At the r2SCAN level, CaMg2Al6O12 [P-6] shows a B0 of 217 GPa.
At the r2SCAN level, Sn₃La₅Sr [P6₃/mcm, #193] shows a B0 of 45 GPa.
According to r2SCAN, Zn₃Y₇ [Amm2, #38] has a B0 of 48 GPa.
According to r2SCAN, Y2FeCoSi2 [P-4m2] has a B0 of 92 GPa.
At the r2SCAN level, Al₈Cr₄Gd [I4/mmm, #139] shows a B0 of 97 GPa.
At the SevenNet-0 (machine-learned potential) level, Ti₂Cs₂O₅ [C2/m, #12] shows a B0 of 48 GPa.
According to HSEsol, orthorhombic perovskite MgNaF₃ has a B0 of 78 GPa. Experiment gives it a bulk modulus of 75.7 GPa (orthorhombic perovskite, single crystal, 298 K, adiabatic).
At the r2SCAN level, Ni₃C [P6₃22, #182] shows a B0 of 232 GPa.
At the r2SCAN level, La3NiAg [C2/m] shows a B0 of 38 GPa.
According to r2SCAN, PdMoHf₂ [Fm3̄m, #225] has a B0 of 171 GPa.
At the r2SCAN+rVV10 level, Sn₂MgCaS₄ [R3̄m, #166] shows a B0 of 66 GPa.
According to PET-OMat-S (machine-learned potential), InCsTe₂ [I4̄m2, #119] has a B0 of 19 GPa.